Calculated properties

RbAgLa2Br8 (P2/m)
functional: r2SCAN+rVV10 shifted to the HSE06 gap
refractive index at 589 nm (at 40° from a): 1.83
refractive index at 589 nm (along b): 1.89
refractive index at 589 nm (at 44° from c): 1.94

MoF4 (P42/mnm)
functional: r2SCAN+U+rVV10 shifted to the HSE06 gap
refractive index at 589 nm (across c): 1.74
refractive index at 589 nm (along c): 1.65

CsGeSbTe3 (P21/m)
functional: r2SCAN+rVV10 shifted to the HSE06 gap
refractive index at 589 nm (along b): 3.87
refractive index at 589 nm (at 36° from a): 3.59
refractive index at 589 nm (at 13° from c): 4.25

Te6O11Cl2 (Cmcm)
functional: r2SCAN+rVV10 shifted to the HSE06 gap
refractive index at 589 nm (along a): 2.30
refractive index at 589 nm (along b): 2.36
refractive index at 589 nm (along c): 2.26

MnPdS4 (Imma)
functional: r2SCAN shifted to the HSE06 gap
refractive index at 589 nm (along a): 4.58
refractive index at 589 nm (along b): 4.55
refractive index at 589 nm (along c): 4.55

C7H12Li2O11S (P-1)
functional: r2SCAN+rVV10 shifted to the HSE06 gap
refractive index at 589 nm (at 26° from a): 1.52
refractive index at 589 nm (at 56° from b): 1.82
refractive index at 589 nm (at 19° from c): 1.84

Rb2ThBr2Cl4 (I4/mmm)
functional: r2SCAN+rVV10 shifted to the HSE06 gap
refractive index at 589 nm (across c): 1.75
refractive index at 589 nm (along c): 1.78

calcite-type SrCO3
functional: r2SCAN shifted to the HSE06 gap
refractive index at 589 nm (across c): 1.65
refractive index at 589 nm (along c): 1.50
measured: SrCO3 (Pnma): refractive index 1.61 (at 589 nm)

Sn3S2I2 (C2/m)
functional: r2SCAN+rVV10 shifted to the HSE06 gap
refractive index at 589 nm (at 7° from c): 3.50
refractive index at 589 nm (along b): 3.80
refractive index at 589 nm (nearly perpendicular to the bc plane): 3.95

BaGa2Se4 (Cccm)
functional: r2SCAN+rVV10 shifted to the HSE06 gap
refractive index at 589 nm (along a): 2.61
refractive index at 589 nm (along b): 2.42
refractive index at 589 nm (along c): 2.43

NdBr2F (R3m)
functional: r2SCAN+rVV10 shifted to the HSE06 gap
refractive index at 589 nm (across c): 1.94
refractive index at 589 nm (along c): 1.93

NpTeCl (Pmmn)
functional: r2SCAN+rVV10 shifted to the HSE06 gap
refractive index at 589 nm (along a): 2.81
refractive index at 589 nm (along b): 3.00
refractive index at 589 nm (along c): 2.39

Np3Se5 (Pnma)
functional: r2SCAN shifted to the HSE06 gap
refractive index at 589 nm (along a): 3.04
refractive index at 589 nm (along b): 3.23
refractive index at 589 nm (along c): 3.24

K8ZnTl10 (P4/nnc)
functional: r2SCAN shifted to the HSE06 gap
refractive index at 589 nm (across c): 3.84
refractive index at 589 nm (along c): 3.55

natisite-type Li2TiSiO5
functional: r2SCAN shifted to the HSE06 gap
refractive index at 589 nm (across c): 1.80
refractive index at 589 nm (along c): 1.89

SiH3Te (P-1)
functional: r2SCAN+rVV10 shifted to the HSE06 gap
refractive index at 589 nm (along b): 0.08
refractive index at 589 nm (at 28° from a): 2.01
refractive index at 589 nm (at 32° from c): 2.22

Cd2MnPaO6 (P-1)
functional: r2SCAN+U shifted to the HSE06 gap
refractive index at 589 nm (at 62° from a): 2.08
refractive index at 589 nm (at 21° from c): 2.18
refractive index at 589 nm (at 31° from a): 2.22

Ba2YAg5S6 (C2/m)
functional: r2SCAN shifted to the HSE06 gap
refractive index at 589 nm (along b): 2.62
refractive index at 589 nm (at 30° from a): 2.69
refractive index at 589 nm (at 35° from c): 2.73

CdMn2O4 (I41/amd)
functional: r2SCAN+U shifted to the HSE06 gap
refractive index at 589 nm (across c): 2.29
refractive index at 589 nm (along c): 2.06

GaGeI (Cmcm)
functional: r2SCAN+rVV10 shifted to the HSE06 gap
refractive index at 589 nm (along a): 2.85
refractive index at 589 nm (along b): 3.13
refractive index at 589 nm (along c): 3.18

TlPbSeI (R3m)
functional: r2SCAN shifted to the HSE06 gap + spin-orbit coupling
refractive index at 589 nm (across c): 3.78
refractive index at 589 nm (along c): 3.92

NaBaPuCl6 (P-31c)
functional: r2SCAN+rVV10 shifted to the HSE06 gap
refractive index at 589 nm (across c): 1.64
refractive index at 589 nm (along c): 1.63

AmVSi2O7 (C2)
functional: r2SCAN+U shifted to the HSE06 gap
refractive index at 589 nm (along c): 1.83
refractive index at 589 nm (along b): 1.91
refractive index at 589 nm (perpendicular to the bc plane): 1.94

GdRuO3 perovskite
functional: r2SCAN shifted to the HSE06 gap
refractive index at 589 nm (along a): 3.26
refractive index at 589 nm (along b): 3.74
refractive index at 589 nm (along c): 3.48

Sr2InGaTe5 (Cmc21)
functional: r2SCAN+rVV10 shifted to the HSE06 gap
refractive index at 589 nm (along a): 3.54
refractive index at 589 nm (along b): 3.24
refractive index at 589 nm (along c): 3.24

RbZn(HSeO3)2Br (P2/c)
functional: r2SCAN shifted to the HSE06 gap
refractive index at 589 nm (at 24° from a): 1.74
refractive index at 589 nm (along b): 1.77
refractive index at 589 nm (at 11° from c): 1.82

SrTcO4F (C2/m)
functional: r2SCAN shifted to the HSE06 gap
refractive index at 589 nm (along b): 1.79
refractive index at 589 nm (at 3° from a): 1.82
refractive index at 589 nm (nearly perpendicular to the ab plane): 1.84

Li6Po2Se (I4/mmm)
functional: r2SCAN shifted to the HSE06 gap + spin-orbit coupling
refractive index at 589 nm (across c): 2.46
refractive index at 589 nm (along c): 2.49

Cs2Pm2ZrS6 (C2/m)
functional: r2SCAN+rVV10 shifted to the HSE06 gap
refractive index at 589 nm (perpendicular to the ab plane): 2.24
refractive index at 589 nm (along a): 2.43
refractive index at 589 nm (along b): 2.44

Na2BaPbO4 (I-42m)
functional: r2SCAN shifted to the HSE06 gap
refractive index at 589 nm (across c): 2.01
refractive index at 589 nm (along c): 2.00

PtCOCl2 (P42/m)
functional: r2SCAN+rVV10 shifted to the HSE06 gap
refractive index at 589 nm (across c): 2.24
refractive index at 589 nm (along c): 1.82

SrSnSe2 (P21/c)
functional: r2SCAN+rVV10 shifted to the HSE06 gap
refractive index at 589 nm (along b): 3.52
refractive index at 589 nm (at 17° from c): 3.82
refractive index at 589 nm (at 13° from a): 4.12